Computed values

We ran r2SCAN on MgCo2Ga2 (space group P4/m) and found that its principal component of the electric field gradient at the cobalt site is -2.04 ×10²¹ V/m², its (Vxx − Vyy)/Vzz at the Co site is 0.79, its magnitude of CQ(Co) is 20.7 MHz, its highest-frequency Co NQR line is 4.15 MHz, its principal component of the electric field gradient at the gallium site is -3.42 ×10²¹ V/m² and its (Vxx − Vyy)/Vzz at the Ga site is 0.41.
We ran r2SCAN on Mo2Pd9Cu (space group P4/mmm) and found that its principal component of the electric field gradient at the molybdenum site is -1.63 ×10²¹ V/m², its (Vxx − Vyy)/Vzz at the Mo site is 0.00, its magnitude of CQ(Mo) is 0.866 MHz, its highest-frequency Mo NQR line is 0.260 MHz, its principal component of the electric field gradient at the copper site is 1.59 ×10²¹ V/m² and its (Vxx − Vyy)/Vzz at the Cu site is 0.00.
We ran r2SCAN on orthorhombic LaYPtAu (space group Amm2) and found that its principal component of the electric field gradient at the lanthanum site is -4.02 ×10²¹ V/m², its magnitude of CQ(La) is 20.0 MHz, its highest-frequency La NQR line is 4.16 MHz, its principal component of the electric field gradient at the yttrium site is 2.89 ×10²¹ V/m² and its (Vxx − Vyy)/Vzz at the Y site is 0.17.
We ran r2SCAN+U on rhombohedral Ba2La2MnW2O12 (space group R-3m) and found that its principal component of the electric field gradient at the barium site is 1.37 ×10²¹ V/m², its (Vxx − Vyy)/Vzz at the Ba site is 0.00, its magnitude of CQ(Ba) is 7.85 MHz, its highest-frequency Ba NQR line is 3.92 MHz, its principal component of the electric field gradient at the lanthanum site is -11.4 ×10²¹ V/m² and its (Vxx − Vyy)/Vzz at the La site is 0.00.
When orthorhombic RbC6O2Br4 (space group P2_12_12_1) is calculated with r2SCAN, the principal component of the electric field gradient at the rubidium site is 6.00 ×10²¹ V/m², the (Vxx − Vyy)/Vzz at the Rb site is 0.44, the magnitude of CQ(Rb) is 19.4 MHz and the highest-frequency Rb NQR line is 10.0 MHz.
We ran r2SCAN+U on monoclinic SnMo5O8 (space group P2_1/c) and found that its principal component of the electric field gradient at the tin site is -21.5 ×10²¹ V/m² and its (Vxx − Vyy)/Vzz at the Sn site is 0.23.
We ran r2SCAN+rVV10 on tetragonal HgCdS2 (space group I-42d) and found that its principal component of the electric field gradient at the cadmium site is -0.31 ×10²¹ V/m², its (Vxx − Vyy)/Vzz at the Cd site is 0.00, its principal component of the electric field gradient at the sulfur site is -2.54 ×10²¹ V/m², its (Vxx − Vyy)/Vzz at the S site is 0.97, its magnitude of CQ(S) is 4.27 MHz and its highest-frequency S NQR line is 2.45 MHz.
We ran r2SCAN+rVV10 on tetragonal Ba2SrMgO (space group P4/mmm) and found that its principal component of the electric field gradient at the barium site is -10.5 ×10²¹ V/m², its (Vxx − Vyy)/Vzz at the Ba site is 0.27, its magnitude of CQ(Ba) is 59.7 MHz, its highest-frequency Ba NQR line is 30.2 MHz, its principal component of the electric field gradient at the strontium site is -13.6 ×10²¹ V/m² and its (Vxx − Vyy)/Vzz at the Sr site is 0.00.
When monoclinic TlCr3O8 (space group C2/m) is calculated with r2SCAN+U, the principal component of the electric field gradient at the thallium site is -11.0 ×10²¹ V/m² and the (Vxx − Vyy)/Vzz at the Tl site is 0.16.
When tetragonal CaPtIn3 (space group I4mm) is calculated with r2SCAN, the principal component of the electric field gradient at the calcium site is 2.84 ×10²¹ V/m², the (Vxx − Vyy)/Vzz at the Ca site is 0.00, the magnitude of CQ(Ca) is 2.80 MHz and the highest-frequency Ca NQR line is 0.600 MHz.
We ran r2SCAN+rVV10 on monoclinic C18H8F2S2 (space group P2_1/c) and found that its principal component of the electric field gradient at the sulfur site is -19.4 ×10²¹ V/m², its (Vxx − Vyy)/Vzz at the S site is 0.99, its magnitude of CQ(S) is 32.6 MHz, its highest-frequency S NQR line is 18.7 MHz, its principal component of the electric field gradient at the fluorine site is 27.6 ×10²¹ V/m² and its (Vxx − Vyy)/Vzz at the F site is 0.15.
When monoclinic Pd8Ag2Al (space group C2/m) is calculated with r2SCAN, the principal component of the electric field gradient at the silver site is -1.05 ×10²¹ V/m², the (Vxx − Vyy)/Vzz at the Ag site is 0.27, the principal component of the electric field gradient at the aluminum site is -0.49 ×10²¹ V/m², the (Vxx − Vyy)/Vzz at the Al site is 0.41, the magnitude of CQ(Al) is 1.75 MHz and the highest-frequency Al NQR line is 0.508 MHz.
When orthorhombic Hf4BN2 (space group Cmcm) is calculated with r2SCAN, the principal component of the electric field gradient at the boron site is -0.85 ×10²¹ V/m², the (Vxx − Vyy)/Vzz at the B site is 0.99, the magnitude of CQ(B) is 0.838 MHz, the highest-frequency B NQR line is 0.482 MHz, the principal component of the electric field gradient at the nitrogen site is -1.01 ×10²¹ V/m² and the (Vxx − Vyy)/Vzz at the N site is 0.36.
When cubic CsFeO2 is calculated with r2SCAN+U, the principal component of the electric field gradient at the cesium site is 0.00 ×10²¹ V/m², the principal component of the electric field gradient at the iron site is 0.00 ×10²¹ V/m², the principal component of the electric field gradient at the oxygen site is 4.22 ×10²¹ V/m², the (Vxx − Vyy)/Vzz at the O site is 0.00, the magnitude of CQ(O) is 2.61 MHz and the highest-frequency O NQR line is 0.784 MHz.
We ran r2SCAN+U on orthorhombic Cu2CdO3 (space group Pmmn) and found that its principal component of the electric field gradient at the copper site is -7.21 ×10²¹ V/m², its (Vxx − Vyy)/Vzz at the Cu site is 0.42, its magnitude of CQ(Cu) is 38.4 MHz, its highest-frequency Cu NQR line is 19.7 MHz, its principal component of the electric field gradient at the cadmium site is -8.99 ×10²¹ V/m² and its (Vxx − Vyy)/Vzz at the Cd site is 0.47.
When hexagonal SrZnSi (space group P6_3/mmc) is calculated with r2SCAN, the principal component of the electric field gradient at the zinc site is 10.9 ×10²¹ V/m², the (Vxx − Vyy)/Vzz at the Zn site is 0.00, the magnitude of CQ(Zn) is 32.2 MHz, the highest-frequency Zn NQR line is 9.66 MHz, the principal component of the electric field gradient at the silicon site is -0.24 ×10²¹ V/m² and the (Vxx − Vyy)/Vzz at the Si site is 0.00.